DFT results

[DFT (r2SCAN)] GaZn3Mg [P2_1/m]: volume of the conventional unit cell (Z = 2) = 167.7 Å³
[DFT (PBEsol)] WRe4Ta2 [C2/m]: volume of the conventional unit cell = 217.3 Å³, number of atoms in the cell = 14, volume per atom = 15.52 Å³
[r²SCAN+D3(BJ)] SnHf2STe5 [Cm]: volume of the conventional unit cell (Z = 2) = 558.1 Å³
[DFT (r2SCAN)] Rb2I3BrF2 [I4mm]: volume of the conventional unit cell = 551.8 Å³, number of atoms in the cell = 16, volume per atom = 34.49 Å³